Simulation summary

Mo2NiRhTi4 (space group P4/mmm) by PET-OMat-S (machine-learned potential) => energy of mixing from Ti2MoNi and Ti2MoRh in the Fm-3m structure 3.572 meV/atom